With r²SCAN, we obtain for Bi7O5F11 (C2) an electron occupation of the 2p subshell per fluorine atom of 5.6 and an occupied F 2p band center relative to the valence band maximum of -2.92 eV.

Calculations on Ac4SiS3 (I4/mmm) with r²SCAN+rVV10 yield an electron occupation of the 6d subshell per actinium atom of 2.1, an electron occupation of the 5f subshell per actinium atom of 0.3, an Ac 5f-band center vs. E_F (occupied states) of -3.34 eV, an electron occupation of the 3p subshell per silicon atom of 3.0, a Si 3p-band center vs. E_F (occupied states) of -1.73 eV and an electron occupation of the 3p subshell per sulfur atom of 4.5.

Calculations on CeTiAsO2 (Cmcm) with r²SCAN yield an electron occupation of the 4s subshell per arsenic atom of 1.6, an As 4s-band center vs. E_F (occupied states) of -11.22 eV, an electron occupation of the 4p subshell per arsenic atom of 3.8, an As 4p-band center vs. E_F (occupied states) of -3.00 eV, an electron occupation of the 2p subshell per oxygen atom of 4.8 and an O 2p-band center vs. E_F (occupied states) of -4.66 eV.

Calculations on Zr2RuCu (P4/mmm) with r²SCAN yield an electron occupation of the 4d subshell per zirconium atom of 3.1, a Zr 4d-band center vs. E_F (occupied states) of -2.42 eV, an electron occupation of the 4d subshell per ruthenium atom of 7.4, a Ru 4d-band center vs. E_F (occupied states) of -2.66 eV, an electron occupation of the 3d subshell per copper atom of 9.6 and a Cu 3d-band center vs. E_F (occupied states) of -3.44 eV.

With r²SCAN, we obtain for TiPtIn2 (Cmcm) an electron occupation of the 5p subshell per indium atom of 2.3 and an In 5p-band center vs. E_F (occupied states) of -3.64 eV.

Calculations on TlAg3MnSe4 (P-43m) with r²SCAN+rVV10 yield an electron occupation of the 6s subshell per thallium atom of 1.8, a Tl 6s-band center vs. E_F (occupied states) of -4.85 eV, an electron occupation of the 6p subshell per thallium atom of 1.1, an electron occupation of the 4d subshell per silver atom of 9.8, an Ag 4d-band center vs. E_F (occupied states) of -3.75 eV and an electron occupation of the 3d subshell per manganese atom of 5.5.

With r²SCAN, we obtain for Nd2Co2Al (Immm) an electron occupation of the 5d subshell per neodymium atom of 2.3, a Nd 5d-band center vs. E_F (occupied states) of -1.95 eV, an electron occupation of the 3d subshell per cobalt atom of 7.8, a Co 3d-band center vs. E_F (occupied states) of -2.07 eV, an electron occupation of the 3p subshell per aluminum atom of 2.4 and an Al 3p-band center vs. E_F (occupied states) of -2.22 eV.

Calculations on VO2Te (C2/m) with r²SCAN+U yield an electron occupation of the 5p subshell per tellurium atom of 3.1 and a Te 5p-band center vs. E_F (occupied states) of -4.35 eV.

Calculations on CaPt6B3 (Cm) with r²SCAN yield an electron occupation of the 5d subshell per platinum atom of 8.9, a Pt 5d-band center vs. E_F (occupied states) of -3.97 eV, an electron occupation of the 2p subshell per boron atom of 2.5 and a B 2p-band center vs. E_F (occupied states) of -5.17 eV.

With r²SCAN+rVV10, we obtain for Ba5GaI5 (C2/m) an electron occupation of the 5p subshell per barium atom of 6.0, a Ba 5p-band center vs. E_F (occupied states) of -14.75 eV, an electron occupation of the 4s subshell per gallium atom of 1.6, a Ga 4s-band center vs. E_F (occupied states) of -4.92 eV, an electron occupation of the 4p subshell per gallium atom of 3.9 and a Ga 4p-band center vs. E_F (occupied states) of -0.33 eV.

With r²SCAN, we obtain for Sr2Ni5Cu5 (Pmmm) an electron occupation of the 3d subshell per nickel atom of 9.0, a Ni 3d-band center vs. E_F (occupied states) of -1.32 eV, an electron occupation of the 3d subshell per copper atom of 9.8 and a Cu 3d-band center vs. E_F (occupied states) of -2.94 eV.

Calculations on AgGa6 (P4/mmm) with r²SCAN yield an electron occupation of the 4d subshell per silver atom of 9.7, an Ag 4d-band center vs. E_F (occupied states) of -5.55 eV, an electron occupation of the 4s subshell per gallium atom of 1.2, a Ga 4s-band center vs. E_F (occupied states) of -5.80 eV, an electron occupation of the 4p subshell per gallium atom of 1.9 and a Ga 4p-band center vs. E_F (occupied states) of -4.23 eV.